DFT results

AlOsRuTa (F-43m, No. 216)
functional: r²SCAN
interband imaginary permittivity ε″ at 0.5 eV: 0.03
interband imaginary permittivity ε″ at 0.75 eV: 0.51
interband imaginary permittivity ε″ at 1 eV: 2.7
interband imaginary permittivity ε″ at 1.25 eV: 4.4
interband imaginary permittivity ε″ at 1.5 eV: 7.2
interband imaginary permittivity ε″ at 2 eV: 16

lutetium molybdate (Lu2Mo3O12) (Pbcn, No. 60)
functional: r²SCAN
m_h* along c: 28 m_e

Ag2S2SnTe (Cmc2_1, No. 36)
functional: r2SCAN+SOC
remark: The undoped crystal's own electrons and holes change the coefficient by 10 μV/K or more up to 10¹⁸ per cm³ at 600 K and up to 10¹⁹ at 900 K, and the second set's often at heavier doping and lower temperature too. Those values, of which some even have their sign reversed, hang on the gap, and on giving electrons and holes the same relaxation time. r2SCAN usually makes a gap too narrow. HSE06 gives these bands a gap of 1.06 eV
undoped electrical conductivity over relaxation time at 300 K: 5.5e-05 ×10¹⁸ per Ω m s
undoped electrical conductivity over relaxation time at 600 K: 0.027 ×10¹⁸ per Ω m s
undoped electrical conductivity over relaxation time at 900 K: 0.26 ×10¹⁸ per Ω m s

magnesium antimonide (Mg3Sb2) (C2/m, No. 12)
functional: r2SCAN+rVV10
splitting of the top two valence bands: 0.15 eV